First-principles data

Formula, Symmetry, Method, Result
C9H10N2O4S, P21, r²SCAN+rVV10 shifted to the HSE06 gap, refractive index in the long-wavelength limit 1.74; ε_∞ 3.01; index of refraction n for 589 nm light 1.77; optical birefringence (λ → ∞) 0.104; birefringence (λ = 589 nm) 0.113; Abbe's number 31
Er5C2Br9, P21/c, r²SCAN+rVV10 shifted to the HSE06 gap, refractive index in the long-wavelength limit 2.19; ε_∞ 4.81; index of refraction n for 589 nm light 2.24; optical birefringence (λ → ∞) 0.072; birefringence (λ = 589 nm) 0.132; direct optical absorption onset E_onset at 1 μm⁻¹ 1.88 eV